Calculated properties

Task: estimate the r2SCAN result for tetragonal CoMn₈ [I4/mmm, tetragonal].
Answer: Co-site V_zz -1.21 ×10²¹ V/m², η_Q(Co) 0.00, Co quadrupolar coupling magnitude 12.3 MHz and highest pure quadrupole resonance frequency of cobalt 2.63 MHz

Q: What does PBEsol give for In2Al5As4Bi3 [R3m] (-1.6% uniaxial strain along [1-100]) (remark: without LO-TO splitting)?
A: The highest-frequency Γ mode without LO–TO splitting is 349 cm^-1.

Task: estimate the r2SCAN result for ThRh2B2C [I4/mmm].
Answer: Th-6d N(E_F) per eV per Th atom 0.31, Th-5f N(E_F) per eV per Th atom 0.12, Rh-4d N(E_F) per eV per Rh atom 0.13, B-2p N(E_F) per eV per B atom 0.082 and C-2p N(E_F) per eV per C atom 0.083

Task: estimate the r2SCAN with HSE06 band edges result for Na in an interstitial position in B-Ta₂O₅ [C2/c, monoclinic] (remark: further charges may be stable).
Answer: zero-phonon transition energy for hole capture by the q = 0 defect 4.48 eV

Q: What does PBEsol give for monoclinic Ca₂Sr₂Si₃GeN₄ [Pm, monoclinic]?
A: The mean atomic volume is 16.0 Å³ per atom.

Task: estimate the r2SCAN result for Au5In2Ga [P1].
Answer: unscreened Drude plasma energy 6.16 eV, minimum unscreened plasma energy over polarizations 5.73 eV, lowest plasmon energy 10.63 eV, −ε_1/ε_2 at 633 nm 1.0, solar-weighted absorptance of an optically thick sample 23 % and light transmittance τ_v of a 10 nm layer 20 %

Task: estimate the r2SCAN result for tetragonal In₄PdSc₅ [P4/mmm, tetragonal].
Answer: plasma energy ħω_p 3.79 eV, Fermi-surface rms average of v_F 4.42 ×10⁵ m/s, ρ·λ 16.8 ×10⁻¹⁶ Ω m², minimum plasma frequency 3.40 eV, highest plasma frequency ω_p in any direction 3.97 eV and best-axis ρλ 15.0 ×10⁻¹⁶ Ω m²

Task: estimate the r2SCAN+rVV10 result for monoclinic TaSb₂(10-1) on a hexagonal MoS₂(0001) substrate (remark: this method failed a lab check: work of separation).
Answer: W_sep 0.30 J/m^2

Task: estimate the r2SCAN result for hexagonal Ga₂Mn₃Tb₃Si(10-10) surface [P-62m, hexagonal] (outermost layer half a plane of Tb, subsurface Ga, Mn, TbMnSi and Mn).
Answer: work function φ 3.53 eV

Q: What does r2SCAN give for SnP [P-3m1]?
A: The formation energy per atom is 0.01 eV atom⁻¹.

Task: estimate the r2SCAN0 result for triclinic C₄H₆O₂S₂ [P-1, triclinic].
Answer: calculated E_gap 4.79 eV

Task: estimate the r2SCAN result for orthorhombic Ga₅P₃Se₂S [Pmm2, orthorhombic] (remark: signs depend on the cell's orientation).
Answer: Pockels tensor component r51 2.32 pm/V, Pockels tensor component r13 2.10 pm/V, Pockels tensor component r23 -1.90 pm/V, Pockels tensor component r42 -1.87 pm/V and Pockels tensor component r33 0.50 pm/V